Formula  Symmetry  System  Method  Plasma energy of the conductivity under 0.5 eV by DMFT [eV]
ZrCoH3  Cmcm  -  r2SCAN+DMFT at 600 K with a fixed double counting, paramagnetic, from the conductivity under 0.5 eV  3.67
MgTi₂N₃  Immm, No. 71  double counting: following, bands: r2scan, kelvin: 600, wavelength: 5000  r2SCAN+DMFT at 600 K with no U on the anions, paramagnetic, from the conductivity under 0.5 eV  4.33